Formula; Symmetry; System; Functional; Remark; Result
Au3Ag2Pt2; C2/m; -; r2SCAN; -; "reflectance (450 nm) 56 %; reflectance (550 nm) 60 %; reflectance (633 nm) 63 %; reflectance (650 nm) 63 %"
Zn2Zr3Hf; P4mm; lattice fixed to that of HfZr3Au2; BEEF-vdW; -; computed band gap 0.0 eV
SrBi2O4 (100)/ZnTe (110) interface; -; -; r2SCAN+rVV10; -; "work of separation 0.322 J/m²; shortest distance across 2.05 Å; interface dipole -2.05 eV"
RaMg2S3; Immm; (010) surface, 7.8 Å film; HISS; -; surface ionization energy 5.4 eV
UAs; R-3m; -; r2SCAN; -; "resistivity times mean free path along worst axis 32.9 ×10⁻¹⁶ Ω m²; spin polarisation of current -27 %"
BiHfSbO6; P-31c; -; r2SCAN shifted to the HSE06 gap + SOC; -; "refractive index at long wavelengths 2.16; electronic permittivity 4.65; refractive index at 589 nm 2.23; birefringence at long wavelengths 0.044; birefringence at 589 nm 0.037; Abbe number 19"
Al2In2P3Sb; R3m; -; PBEsol; -; density of states within about 0.2 eV of the Fermi level 0.097 states/eV per atom
Ca4B2O6BrCl; P3m1; -; MACE-MPA-0+D3(BJ) (machine-learned potential); -; lowest optical phonon at the zone centre (negative if imaginary) -121.0 cm⁻¹
SnTiO3; P21/m; substitutional Sb impurity at the Sn site (SbSn); r2SCAN+rVV10 with HSE06 band edges; further charges may be stable; "transition level above valence band (+1/0) 2.30 eV; transition level below conduction band (+1/0) 0.78 eV; transition level above valence band (0/-3) 2.60 eV; transition level below conduction band (0/-3) 0.49 eV"
Pd9AgZn2; P4/mmm; neutral Ag-on-Zn antisite, 48-atom cell; r2SCAN; -; "mean outward shift of the defect site's first shell of neighbours 0.043 Å; largest shift of a host atom 0.054 Å"
TiTa2Fe3; P4/mmm; -; r2SCAN; -; "sizes of spin moments (with spin-orbit coupling, Ti) 0.67 μB; sizes of spin moments (with spin-orbit coupling, Ta) 0.33 μB; net spin moment (with spin-orbit coupling) 2.14 μB per formula unit"
HfNiIrIn; F-43m; -; r2SCAN; -; "colour CIELAB (L*) 69; colour CIELAB (a*) 7; colour CIELAB (b*) -6; colour CIELAB (C*) 9"